{"compound": "Hf3NbC4", "space_group": "Pmmm", "method": "DFT (PBEsol)", "incompressibility [GPa]": 273}
{"compound": "HfPtNi2", "space_group": "P4/mmm", "method": "hybrid DFT (HSE06)", "incompressibility [GPa]": 211}
{"compound": "monoclinic AgAl4O7", "space_group": "C2/m", "method": "DFT (PBEsol)", "incompressibility [GPa]": 159}
{"compound": "tetragonal Na2CdSnTe4", "space_group": "I-4", "method": "DFT (PBEsol)", "incompressibility [GPa]": 19}
{"compound": "tetragonal CaMnIrGe2", "space_group": "I-4m2", "method": "DFT (r2SCAN)", "incompressibility [GPa]": 103}
{"compound": "hexagonal CrPdP", "space_group": "P-62m", "method": "DFT (r2SCAN)", "incompressibility [GPa]": 151}
{"compound": "monoclinic CsAgCuF6", "space_group": "C2/c", "method": "r2SCAN+rVV10", "incompressibility [GPa]": 41}
{"compound": "tetragonal Pt5Li", "space_group": "P4/mmm", "method": "PET-OMat-S (machine-learned potential)", "incompressibility [GPa]": 120}
{"compound": "tetragonal Nb4CrMn3", "space_group": "P4/mmm", "method": "PET-OMat-S (machine-learned potential)", "incompressibility [GPa]": 204}
{"compound": "rhombohedral Ba6MgZnSe8", "space_group": "R32", "method": "MACE-MPA-0 (machine-learned potential)", "incompressibility [GPa]": 35}
{"compound": "Na2GeS3", "space_group": "Cmc21", "method": "DFT (r2SCAN)", "incompressibility [GPa]": 30}
{"compound": "tetragonal Sr2PdPt4Si3", "space_group": "P-4m2", "method": "DFT (r2SCAN)", "incompressibility [GPa]": 128}
{"compound": "BaLa2Se4", "space_group": "I-42d", "method": "r2SCAN+rVV10", "incompressibility [GPa]": 58}
{"compound": "tetragonal HfZrPt2Cu2In2", "space_group": "P-4m2", "method": "DFT (r2SCAN)", "incompressibility [GPa]": 159}
{"compound": "orthorhombic YMg14Al", "space_group": "Amm2", "method": "DFT (r2SCAN)", "incompressibility [GPa]": 42}
{"compound": "orthorhombic MnCo", "space_group": "Cmmm", "method": "DFT (r2SCAN)", "incompressibility [GPa]": 137}
{"compound": "monoclinic CaV4O6", "space_group": "P2_1/m", "method": "r2SCAN+U", "incompressibility [GPa]": 175}
{"compound": "hexagonal YbRe3O12", "space_group": "P6_3/m", "method": "DFT (r2SCAN)", "incompressibility [GPa]": 28}
{"compound": "RhPt2Cu", "space_group": "R-3m", "method": "DFT (r2SCAN)", "incompressibility [GPa]": 245}
{"compound": "cubic Y12Ni6Si", "space_group": "Im-3", "method": "DFT (r2SCAN)", "incompressibility [GPa]": 61}
{"compound": "orthorhombic BaCa2Pt", "space_group": "Cmcm", "method": "DFT (r2SCAN)", "incompressibility [GPa]": 22}
{"compound": "EuMg2Bi2", "space_group": "P-3m1", "method": "r2SCAN+rVV10", "incompressibility [GPa]": 40}
{"compound": "ThCr2Si2-type PrNi2As2", "method": "DFT (r2SCAN)", "incompressibility [GPa]": 112}
{"compound": "tetragonal ScRhNi2", "space_group": "P4/mmm", "method": "hybrid DFT (HSE06)", "remark": "doubtful: it relaxed to a cell whose proportions differ from the given one's by over 8%", "incompressibility [GPa]": 143}
{"compound": "tetragonal LaCu2In2", "space_group": "I4/mmm", "method": "DFT (r2SCAN)", "incompressibility [GPa]": 80}
{"compound": "monoclinic Al5InNP3As2", "space_group": "Pm", "method": "DFT (r2SCAN)", "incompressibility [GPa]": 87}
{"compound": "tetragonal MnCu4", "space_group": "I4/m", "method": "DFT (r2SCAN)", "incompressibility [GPa]": 143}
{"compound": "tetragonal Na4NpO5", "space_group": "I4/m", "method": "DFT (r2SCAN)", "incompressibility [GPa]": 56}
{"compound": "tetragonal Ti5MnAl2", "space_group": "I4/mmm", "method": "DFT (r2SCAN)", "incompressibility [GPa]": 99}
{"compound": "SrRh6GeSb3", "space_group": "P-6m2", "method": "DFT (r2SCAN)", "incompressibility [GPa]": 160}
{"compound": "D022 TaNi3", "space_group": "I4/mmm", "method": "DFT (PBEsol)", "incompressibility [GPa]": 247}
{"compound": "monoclinic Mo4Mn5CrNi2", "space_group": "C2/m", "method": "DFT (PBEsol)", "incompressibility [GPa]": 296}